Computed values

Compound & Space group & System & Theory & Result \\
\hline
La6As2Se3S & C2, no. 5 & constrained to the La6P2Se3S lattice & PET-OMat-S (machine-learned potential) & lowest optical phonon at the zone centre (negative if imaginary) 73.20 cm⁻¹ \\
Rb2Se2O5 & P1, no. 1 & - & a fit to the RPA's screening (on r²SCAN's bands) & inverse range of the screening 1.28 Å⁻¹ \\
CaGe(BO3)2 & C2/c, no. 15 & - & r²SCAN & mean electron effective mass 0.70 m_e \\
BaSrCu3AmO7 & Pmm2, no. 25 & - & HSE06 & calculated band gap 0.0 eV \\
BaMnIrP2 (barium manganese iridium phosphide) & I-4m2, no. 119 & - & r²SCAN & field gradient Vzz (Ba) -8.84 ×10²¹ V/m²; field gradient's asymmetry (Ba) 0.05; quadrupole coupling size (Ba) 50.4 MHz; highest NQR line (Ba) 25.2 MHz; field gradient's asymmetry (Mn) 0.06 \\
Ca2VO4 (calcium vanadium oxide) & Pbam, no. 55 & - & HSE06 & largest spin moment on one atom 0.852 μB \\
Ta3Au2 intermetallic & I4/mmm, no. 139 & (114) surface plane & r²SCAN+rVV10 & work function 4.4 eV \\
C8H12 & C2/c, no. 15 & at a pressure of 2 GPa & non-SCC DFTB+LJ (tight binding) & calculated band gap 10.5 eV \\